* β-Al₁.₂₅In₀.₂₅Ga₀.₅O₃/β-(AlₓGa₁₋ₓ)₂O₃ (x = 0.125) on a (2̄01) β-Ga₂O₃ substrate: a dielectric-dependent hybrid + spin-orbit coupling (remark: this method failed a lab check: barrier for holes) valence-band edge of β-Al₁.₂₅In₀.₂₅Ga₀.₅O₃ above that of β-Al₀.₂₅Ga₁.₇₅O₃ -0.095 eV
* aluminium oxide in P2₁/m, monoclinic: DFT (r2SCAN) elastic constant C46 7.0 GPa
* HfPd₂Zn₂ in I4/mmm, tetragonal: DFT (PBEsol) volumetric mass density 11.20 g/cm3, energy relative to competing phases 29 meV per atom, DOS at the Fermi level 0.26 per eV per atom
* PtSnTe in P213: DFT (r2SCAN) shear modulus μ 61 GPa, elastic modulus 154 GPa